{"compound": "La4AgAu3", "space_group": "Pmm2", "method": "r²SCAN", "σ_abs/V for a small spherical nanoparticle in water at λ = 400–700 nm [μm²/μm³]": 31, "σ_abs/V for a small spherical nanoparticle in water at λ = 700–1350 nm [μm²/μm³]": 5.6}
{"compound": "2H-MoSe₂", "system": "Br_Se, in the growth that favours it most", "method": "r2SCAN+rVV10 with HSE06 band edges", "remark": "The perfect crystal gains by a distortion that a defect or a carrier set off in another calculation, so it is probably unstable at 0 K, and these numbers are for the undistorted form", "formation energy for E_F in the middle of the band gap [eV]": 1.21}